Calculated properties

## Na3FeF6 [P21/c]
r²SCAN+U results
elastic constant C44: 28.1 GPa
elastic constant C55: 22.0 GPa
elastic constant C66: 30.6 GPa
elastic constant C15: -1.6 GPa
elastic constant C25: -3.8 GPa
elastic constant C35: 8.1 GPa

## monoclinic LaAgTe2 [P2/m]
r²SCAN+rVV10 results
elastic constant C11: 61.1 GPa
elastic constant C12: 26.1 GPa
elastic constant C13: 24.2 GPa
elastic constant C22: 71.0 GPa
elastic constant C23: 24.5 GPa
elastic constant C33: 63.7 GPa

## monoclinic PdAl3 [P2_1/m]
r²SCAN results
elastic constant C11: 110 GPa
elastic constant C12: 80.6 GPa
elastic constant C13: 96.0 GPa
elastic constant C22: 207 GPa
elastic constant C23: 85.3 GPa
elastic constant C33: 259 GPa

## β-LVOP
r²SCAN+U results
elastic constant C11: 131 GPa
elastic constant C12: 69.8 GPa
elastic constant C13: 71.3 GPa
elastic constant C22: 301 GPa
elastic constant C23: 71.3 GPa
elastic constant C33: 180 GPa